According to r²SCAN+rVV10, without spin-orbit coupling, averaged at 300 K, over all directions, Ga$_{2}$GeSe (space group I$\bar{4}$2d, tetragonal) has a direction-averaged hole mass of 0.50 m0.
At the r²SCAN+rVV10, without spin-orbit coupling, averaged at 300 K, over all directions level, Ac$_{6}$WO$_{12}$ (space group R$\bar{3}$, rhombohedral) shows a direction-averaged hole mass of 5.76 m0.
According to r²SCAN+rVV10, averaged at 300 K, Bi$_{2}$Ge$_{2}$Se$_{5}$ (space group P$\bar{3}$m1, trigonal) has a direction-averaged hole mass of 0.31 m0.